According to DFT (r2SCAN), YRh2Al2 intermetallic (#129) has a shortest Rh–Al distance of 2.43 angstrom and a shortest Y–Rh distance of 3.16 angstrom.
At the DFT (r2SCAN) level, the strontium palladium uranium oxide Sr2PdUO6 (#12) shows a shortest U–O distance of 1.98 angstrom, a shortest Pd–O distance of 2.02 angstrom and a shortest Sr–O distance of 2.43 angstrom.